## MgCoO2 (space group #31)
r2SCAN+rVV10 results
remark: not the ground state
total spin moment: 3.0 μB per formula unit

## W11O4N16 (space group Cm)
HSE results
net magnetic moment: 0.00 μB/formula unit